DFT results

When MgCo3Ru3P4 in P-6m2 is calculated with r2SCAN meta-GGA, the energy above hull (E_hull) is 19 meV/atom, the cohesive energy per atom is 4.96 eV/atom, the density of states at the Fermi energy is 0.59 per eV per atom, the γ_bare is 15.4 mJ/(mol K²) and the mass per unit volume is 7.63 g cm⁻³.